Computed values

compound  symmetry  method  cell volume V (8 atoms) [Å³]
AcBr3  P63/m  r2SCAN+rVV10  266.2